Computed values

[HSEsol] BaBi2Nb2O9 (Cmc21): total spin moment per formula unit = 0.00 μB
[r²SCAN+rVV10] Rb5Ce2GdS8 (C2/m, No. 12) (remark: the magnetic order is undecided): magnetic moment per formula unit = 7.00 μB
[r2SCAN meta-GGA] CdPd3O4 (Pm-3n, No. 223): net moment per formula unit = 0.00 μB
[DFT (PBE)] L12 Ni3Mn (Pm-3m, No. 221): net moment = 4.62 μB per formula unit